Calculated properties

Crystal, Space group, System, Theory, Remark, Result
Ag3Hg2In3Te6Se2, P1, -, r2SCAN+D4, -, volume 32.4 Å³/atom
PrNi4Cd, F-43m, "(100) surface, ending in half a plane of Pr over 2 Ni", r2SCAN meta-GGA, -, work function 2.91 eV
Hg3 Mg1 Se2 Te2, Cmm2, -, HSE06 hybrid DFT, -, theoretical band gap 0.64 eV
PbFCl-type NdSF, -, substitutional P on the S site, r2SCAN with HSE06 band edges, 4f levels left out, transition level above valence band (+3/+1) 0.79 eV; transition level below conduction band (+3/+1) 1.37 eV; transition level above valence band (+1/0) 1.27 eV; transition level below conduction band (+1/0) 0.88 eV; transition level above valence band (0/-1) 1.36 eV; transition level below conduction band (0/-1) 0.79 eV
C13H16N2O4, P-1, -, r2SCAN+rVV10, -, volume 8.7 Å³/atom
Ca2SiO4(100) [Pnma]/GeAsSe(001) [Pnna] heterojunction, -, -, r2SCAN+rVV10 with HSE06 band edges, -, valence offset (film less substrate) -0.134 eV; conduction offset (film less substrate) 3.52 eV
"InP/In0.75Ga0.25As0.875P0.125 heterostructure, strained to InP (001)", -, -, HSE06 + SOC, -, electron barrier from the first layer into the second -0.372 eV; hole barrier from the first layer into the second -0.447 eV; theoretical first layer's gap 1.384 eV; theoretical second layer's gap 0.565 eV
Na1 O3 Sb1, Cmcm, +1% [010] uniaxial strain, r2SCAN meta-GGA, -, mean electron effective mass 0.45 m_e